Zr6C5O (C2/m) by r²SCAN → second-order elastic constant C46 10.6 GPa
tetragonal Rh₉Ir₂Cu (P4/mmm) by r²SCAN → second-order elastic constant C11 441 GPa, second-order elastic constant C12 209 GPa, second-order elastic constant C13 205 GPa, second-order elastic constant C33 428 GPa, second-order elastic constant C44 180 GPa, second-order elastic constant C66 184 GPa
orthorhombic SrCa₂Ga (Cmcm) by r²SCAN → second-order elastic constant C44 10.5 GPa, second-order elastic constant C55 27.2 GPa, second-order elastic constant C66 16.4 GPa
Sc4Pd7Ga6 (Im-3m) by r²SCAN → second-order elastic constant C11 191 GPa, second-order elastic constant C12 96.8 GPa, second-order elastic constant C44 72.6 GPa
Ag2AlGeTe4 (Pmn21) by r2SCAN+rVV10 → second-order elastic constant C44 11.7 GPa, second-order elastic constant C55 11.6 GPa, second-order elastic constant C66 11.0 GPa
tetragonal Ca₈SnBi₅ (I4̄) by r2SCAN+rVV10 → second-order elastic constant C16 -2.7 GPa
tetragonal CaRu₂B₂ (I4/mmm) by r²SCAN → second-order elastic constant C11 284 GPa, second-order elastic constant C12 108 GPa, second-order elastic constant C13 36.2 GPa, second-order elastic constant C33 126 GPa, second-order elastic constant C44 16.9 GPa, second-order elastic constant C66 116 GPa
monoclinic C₃H₉N₉O₂ (P2₁) by r2SCAN+rVV10 → second-order elastic constant C11 22.4 GPa, second-order elastic constant C12 13.1 GPa, second-order elastic constant C13 11.8 GPa, second-order elastic constant C22 38.1 GPa, second-order elastic constant C23 27.6 GPa, second-order elastic constant C33 51.7 GPa
Ga7BN8 (Cm) by r²SCAN → second-order elastic constant C46 7.0 GPa
Sc2Pt4GaSn (Amm2) by r²SCAN → second-order elastic constant C44 60.1 GPa, second-order elastic constant C55 70.7 GPa, second-order elastic constant C66 49.7 GPa
monoclinic Zr₂TaS₆ (C2/m) by r2SCAN+rVV10 → second-order elastic constant C46 22.1 GPa
monoclinic CaHf(PO₄)₂ (C2/m) by r²SCAN → second-order elastic constant C46 15.7 GPa
monoclinic C₃H₅KO₄ (P2₁/c) by r2SCAN+rVV10 → second-order elastic constant C11 37.7 GPa, second-order elastic constant C12 17.5 GPa, second-order elastic constant C13 22.5 GPa, second-order elastic constant C22 43.0 GPa, second-order elastic constant C23 17.9 GPa, second-order elastic constant C33 37.9 GPa
monoclinic Zr₂TiTe₆ (C2/m) by r2SCAN+rVV10 → second-order elastic constant C44 22.3 GPa, second-order elastic constant C55 16.2 GPa, second-order elastic constant C66 21.9 GPa, second-order elastic constant C15 3.3 GPa, second-order elastic constant C25 4.6 GPa, second-order elastic constant C35 11.4 GPa
FeTi3S6 (R-3) by r²SCAN → second-order elastic constant C11 150 GPa, second-order elastic constant C12 27.9 GPa, second-order elastic constant C13 34.3 GPa, second-order elastic constant C33 113 GPa, second-order elastic constant C44 44.7 GPa, second-order elastic constant C14 -1.3 GPa
orthorhombic LaRuZn₂ (Pnma) by r²SCAN → second-order elastic constant C44 42.3 GPa, second-order elastic constant C55 15.7 GPa, second-order elastic constant C66 45.3 GPa
rocksalt lanthanum antimonide (Fm3̄m) by r2SCAN+rVV10 → second-order elastic constant C11 140 GPa, second-order elastic constant C12 15.9 GPa, second-order elastic constant C44 21.8 GPa
triclinic AgAu₂F₁₂ (P1̄) by r2SCAN+rVV10 → second-order elastic constant C24 1.7 GPa, second-order elastic constant C25 -1.0 GPa, second-order elastic constant C26 -0.3 GPa, second-order elastic constant C34 3.3 GPa, second-order elastic constant C35 0.2 GPa, second-order elastic constant C36 -3.5 GPa
triclinic C₁₂H₁₂F₃NO₃S (P1) by r2SCAN+rVV10 → second-order elastic constant C45 1.7 GPa, second-order elastic constant C46 0.0 GPa, second-order elastic constant C56 -0.3 GPa
orthorhombic MgZnS₂ (Pmn2₁) by r²SCAN → second-order elastic constant C11 106 GPa, second-order elastic constant C12 53.2 GPa, second-order elastic constant C13 43.6 GPa, second-order elastic constant C22 107 GPa, second-order elastic constant C23 46.8 GPa, second-order elastic constant C33 113 GPa
triclinic ScMo₆S₈ (P1) by r²SCAN → second-order elastic constant C45 -7.5 GPa, second-order elastic constant C56 -0.8 GPa
tetragonal CdIn₂SnAs₄ (I4̄2m) by r2SCAN+rVV10 → second-order elastic constant C11 81.9 GPa, second-order elastic constant C12 47.2 GPa, second-order elastic constant C13 47.5 GPa, second-order elastic constant C33 80.4 GPa, second-order elastic constant C44 36.7 GPa, second-order elastic constant C66 36.1 GPa
triclinic ScPSe₂S₂ (P1̄) by r2SCAN+rVV10 → second-order elastic constant C11 87.5 GPa, second-order elastic constant C12 9.3 GPa, second-order elastic constant C13 12.6 GPa, second-order elastic constant C22 69.7 GPa, second-order elastic constant C23 10.2 GPa, second-order elastic constant C33 26.3 GPa
orthorhombic Y₄Pd₃Sn (Pmm2) by r²SCAN → second-order elastic constant C11 85.6 GPa, second-order elastic constant C12 80.6 GPa, second-order elastic constant C13 63.6 GPa, second-order elastic constant C22 110 GPa, second-order elastic constant C23 70.0 GPa, second-order elastic constant C33 128 GPa